Calculated properties

Mg<sub>2</sub>MnF<sub>6</sub> (P-31m)
functional: r2SCAN+U
unit cell volume: 103.4 Å³
number of atoms in the cell: 9

Ni<sub>6</sub>GaAl (P4/mmm)
functional: r2SCAN
unit-cell volume: 88.16 Å³
number of formula units Z: 1
volume per atom: 11.02 Å³